First-principles data

Formula	Symmetry	Functional	Lattice thermal conductivity along a at 300 K by the Boltzmann equation in HSE06 [W/(m K)]	Lattice thermal conductivity along b at 300 K by the Boltzmann equation in HSE06 [W/(m K)]	Lattice thermal conductivity along c at 300 K by the Boltzmann equation in HSE06 [W/(m K)]	Free path beyond which half of the heat is carried at 300 K by the Boltzmann equation in HSE06 [nm]	Mean lattice thermal conductivity with one isotope of each element at 300 K by the Boltzmann equation in HSE06 [W/(m K)]	Share of the heat-carrying phonons' scattering that is by four-phonon collisions at 300 K by the Boltzmann equation in HSE06 [%]
CsNdNb2O7	Pmc21	HSE06	0.83	2.96	3.25	7.8	2.36	13.4